Calculated properties

Tb3Cu4Si4 (#71); DFT (r2SCAN); PDOS(E_F) of terbium 5d orbitals per eV per atom of Tb: 0.32; PDOS(E_F) of copper 3d orbitals per eV per atom of Cu: 0.085; PDOS(E_F) of silicon 3p orbitals per eV per atom of Si: 0.17
ordered BaGa0.25Al0.75 (#25); DFT (r2SCAN); PDOS(E_F) of barium 5d orbitals per eV per atom of Ba: 0.74; PDOS(E_F) of gallium 4s orbitals per eV per atom of Ga: 0.024; PDOS(E_F) of gallium 4p orbitals per eV per atom of Ga: 0.72; PDOS(E_F) of aluminum 3p orbitals per eV per atom of Al: 0.70
L21 Zr2TiAl; DFT (r2SCAN); PDOS(E_F) of zirconium 4d orbitals per eV per atom of Zr: 1.03; PDOS(E_F) of titanium 3d orbitals per eV per atom of Ti: 0.46; PDOS(E_F) of aluminum 3p orbitals per eV per atom of Al: 0.25
ZrNb2V9 (R-3m); DFT (r2SCAN); PDOS(E_F) of zirconium 4d orbitals per eV per atom of Zr: 0.48; PDOS(E_F) of niobium 4d orbitals per eV per atom of Nb: 0.86; PDOS(E_F) of vanadium 3d orbitals per eV per atom of V: 1.12
Ca2Pd4CuSb3 (#115); DFT (r2SCAN); PDOS(E_F) of calcium 3d orbitals per eV per atom of Ca: 0.32; PDOS(E_F) of palladium 4d orbitals per eV per atom of Pd: 0.32; PDOS(E_F) of copper 3d orbitals per eV per atom of Cu: 0.12; PDOS(E_F) of antimony 5s orbitals per eV per atom of Sb: 0.037; PDOS(E_F) of antimony 5p orbitals per eV per atom of Sb: 0.57
Y2ZnSe (#63); DFT (r2SCAN); PDOS(E_F) of yttrium 4d orbitals per eV per atom of Y: 1.00; PDOS(E_F) of zinc 3d orbitals per eV per atom of Zn: 0.021; PDOS(E_F) of selenium 4p orbitals per eV per atom of Se: 0.066
Ag2BiO3 (#52); DFT (r2SCAN); PDOS(E_F) of silver 4d orbitals per eV per atom of Ag: 0.014; PDOS(E_F) of bismuth 6s orbitals per eV per atom of Bi: 0.070; PDOS(E_F) of bismuth 6p orbitals per eV per atom of Bi: 0.013; PDOS(E_F) of oxygen 2p orbitals per eV per atom of O: 0.067
Pd6Ag5Bi (#71); DFT (r2SCAN); PDOS(E_F) of palladium 4d orbitals per eV per atom of Pd: 0.22; PDOS(E_F) of silver 4d orbitals per eV per atom of Ag: 0.057; PDOS(E_F) of bismuth 6s orbitals per eV per atom of Bi: 0.080; PDOS(E_F) of bismuth 6p orbitals per eV per atom of Bi: 0.47
Hf4GaSnN2 (P-6m2); DFT (r2SCAN); PDOS(E_F) of hafnium 5d orbitals per eV per atom of Hf: 0.53; PDOS(E_F) of gallium 4s orbitals per eV per atom of Ga: 0.022; PDOS(E_F) of gallium 4p orbitals per eV per atom of Ga: 0.21; PDOS(E_F) of tin 5s orbitals per eV per atom of Sn: 0.043; PDOS(E_F) of tin 5p orbitals per eV per atom of Sn: 0.20; PDOS(E_F) of nitrogen 2p orbitals per eV per atom of N: 0.075
AgZn6Al (#123); DFT (r2SCAN); PDOS(E_F) of silver 4d orbitals per eV per atom of Ag: 0.046; PDOS(E_F) of zinc 3d orbitals per eV per atom of Zn: 0.010; PDOS(E_F) of aluminum 3p orbitals per eV per atom of Al: 0.39
Cr4InGeN2 (#187); DFT (r2SCAN); PDOS(E_F) of chromium 3d orbitals per eV per atom of Cr: 0.59; PDOS(E_F) of indium 5s orbitals per eV per atom of In: 0.023; PDOS(E_F) of indium 5p orbitals per eV per atom of In: 0.17; PDOS(E_F) of germanium 4s orbitals per eV per atom of Ge: 0.014; PDOS(E_F) of germanium 4p orbitals per eV per atom of Ge: 0.28; PDOS(E_F) of nitrogen 2p orbitals per eV per atom of N: 0.081
Nb4Mn2In5 (P2/m); DFT (r2SCAN); PDOS(E_F) of niobium 4d orbitals per eV per atom of Nb: 0.63; PDOS(E_F) of manganese 3d orbitals per eV per atom of Mn: 0.62; PDOS(E_F) of indium 5s orbitals per eV per atom of In: 0.020; PDOS(E_F) of indium 5p orbitals per eV per atom of In: 0.13